Sc3PbC (scandium lead carbide) [Pm-3m] was studied in GGA-PBEsol, where its unit-cell volume (Z = 1) equals 91.50 Å³.
Ba4PbO5 (barium lead oxide) [I4/mmm] was studied in WC, where its unit-cell volume equals 402.3 Å³, its number of atoms in the cell equals 20 and its volume per atom equals 20.12 Å³.
Sr8Ti5Tc3O24 (strontium titanium technetium oxide) [Pmmm] was studied in r²SCAN+U, where its unit-cell volume (Z = 1) equals 485.6 Å³ and its volume per atom equals 12.14 Å³.
Within r²SCAN, Nb4Zr2Hf2AgBa4Rb3O24 [Cmm2] is found to have a unit-cell volume of 1112 Å³ and a number of atoms in the cell of 80.
Within r²SCAN, rock-salt RbI [Fm-3m] is found to have a unit-cell volume of 405.8 Å³ and a number of atoms in the cell of 8.
C22H14N2 [P21/c] was studied in r²SCAN+D3(BJ), where its unit-cell volume (Z = 2) equals 688.3 Å³.
AuMn4C2As [P-6m2] was studied in PET-OMat-S (machine-learned potential), where its unit-cell volume (8 atoms) equals 93.94 Å³.
GeTiN2O [P21] was studied in GGA-PBEsol, where its unit-cell volume equals 153.7 Å³, its number of formula units Z equals 2 and its volume per atom equals 15.37 Å³.
SrRhBi2 [Immm] was studied in r²SCAN+rVV10, where its unit-cell volume equals 866.6 Å³ and its number of formula units Z equals 8.
Within r²SCAN, LaYTiO5 [P21/c] is found to have a unit-cell volume (Z = 4) of 388.5 Å³ and a volume per atom of 12.14 Å³.
Within r²SCAN, Cu2Gd2O2SeS [P4mm] is found to have a unit-cell volume of 128.7 Å³, a number of formula units Z of 1 and a volume per atom of 16.09 Å³.
TaNb2Ge6 (tantalum niobium germanide) [C222] was studied in GGA-PBEsol, where its unit-cell volume (18 atoms) equals 285.3 Å³ and its volume per atom equals 15.85 Å³.
Within rev-vdW-DF2, Tl2SnTe3 [C2/m] is found to have a unit-cell volume (Z = 4) of 852.8 Å³.
Within r²SCAN, Pd5ZnS (palladium zinc sulfide) [P4/mmm] is found to have a unit-cell volume of 104.3 Å³, a number of atoms in the cell of 7 and a volume per atom of 14.90 Å³.
Within r²SCAN, LaScSi (lanthanum scandium silicide) [I4/mmm] is found to have a unit-cell volume of 308.4 Å³, a number of formula units Z of 4 and a volume per atom of 25.70 Å³.
Within r²SCAN, CsVTeO6 [Imma] is found to have a unit-cell volume of 504.7 Å³ and a number of atoms in the cell of 36.